Calculated properties

| formula | symmetry | method | result |
|---|---|---|---|
| ZnAlPS | #160 | r2SCAN meta-GGA | V_zz at the Zn nucleus -4.10 ×10²¹ V/m²; asymmetry parameter η of the Zn EFG tensor 0.00; Zn quadrupolar coupling magnitude 12.1 MHz; highest Zn NQR frequency 3.63 MHz; V_zz at the Al nucleus 1.71 ×10²¹ V/m²; asymmetry parameter η of the Al EFG tensor 0.00 |
| KLiIn2I8 | P-3 | r²SCAN+rVV10 | V_zz at the K nucleus -0.031 ×10²¹ V/m²; asymmetry parameter η of the K EFG tensor 0.00; K quadrupolar coupling magnitude 0.045 MHz; highest K NQR frequency 0.022 MHz; V_zz at the Li nucleus 0.00 ×10²¹ V/m²; V_zz at the In nucleus -0.36 ×10²¹ V/m² |
| CaGdCuS3 | Cmcm | r2SCAN meta-GGA | V_zz at the Ca nucleus -1.69 ×10²¹ V/m²; asymmetry parameter η of the Ca EFG tensor 0.68; Ca quadrupolar coupling magnitude 1.67 MHz; highest Ca NQR frequency 0.340 MHz; V_zz at the Gd nucleus 5.22 ×10²¹ V/m²; asymmetry parameter η of the Gd EFG tensor 0.23 |
| Sr₃AlGe₃ | #12 | r2SCAN meta-GGA | V_zz at the Al nucleus 0.52 ×10²¹ V/m²; asymmetry parameter η of the Al EFG tensor 0.85; Al quadrupolar coupling magnitude 1.85 MHz; highest Al NQR frequency 0.502 MHz |
| K₃TlPd₃O₈ | #12 | r2SCAN meta-GGA | V_zz at the Tl nucleus 43.7 ×10²¹ V/m²; asymmetry parameter η of the Tl EFG tensor 0.26 |
| CsHfS3 | C2/c | r²SCAN+rVV10 | V_zz at the Cs nucleus 4.11 ×10²¹ V/m²; asymmetry parameter η of the Cs EFG tensor 0.54; Cs quadrupolar coupling magnitude 0.341 MHz; highest Cs NQR frequency 0.071 MHz |
| Y₄AuC₂Sb | #187 | r2SCAN meta-GGA | V_zz at the C nucleus 0.45 ×10²¹ V/m²; asymmetry parameter η of the C EFG tensor 0.00; V_zz at the Sb nucleus -34.4 ×10²¹ V/m²; asymmetry parameter η of the Sb EFG tensor 0.00; Sb quadrupolar coupling magnitude 452 MHz; highest Sb NQR frequency 136 MHz |
| Sr₂Mg₄Ag₃Zn | #115 | r2SCAN meta-GGA | V_zz at the Sr nucleus 1.22 ×10²¹ V/m²; asymmetry parameter η of the Sr EFG tensor 0.28; Sr quadrupolar coupling magnitude 9.02 MHz; highest Sr NQR frequency 1.49 MHz; V_zz at the Zn nucleus 0.62 ×10²¹ V/m²; asymmetry parameter η of the Zn EFG tensor 0.00 |
| CsLiIn₂I₈ | #147 | r²SCAN+rVV10 | V_zz at the Cs nucleus 0.03 ×10²¹ V/m²; asymmetry parameter η of the Cs EFG tensor 0.00; Cs quadrupolar coupling magnitude 0.0025 MHz; highest Cs NQR frequency 0.0005 MHz; V_zz at the Li nucleus 0.00 ×10²¹ V/m²; V_zz at the In nucleus -0.32 ×10²¹ V/m² |
| ZrZn₈ | #139 | r2SCAN meta-GGA | V_zz at the Zr nucleus -0.90 ×10²¹ V/m²; asymmetry parameter η of the Zr EFG tensor 0.00; Zr quadrupolar coupling magnitude 3.84 MHz; highest Zr NQR frequency 1.15 MHz |
| P4O6S4 | I-4c2 | r²SCAN+rVV10 | V_zz at the P nucleus -8.69 ×10²¹ V/m²; asymmetry parameter η of the P EFG tensor 0.03; V_zz at the S nucleus 17.9 ×10²¹ V/m²; asymmetry parameter η of the S EFG tensor 0.04; S quadrupolar coupling magnitude 30.1 MHz; highest S NQR frequency 15.0 MHz |
| Hf₄SiAs | #124 | r2SCAN meta-GGA | V_zz at the As nucleus 16.6 ×10²¹ V/m²; asymmetry parameter η of the As EFG tensor 0.00; As quadrupolar coupling magnitude 125 MHz; highest As NQR frequency 62.6 MHz |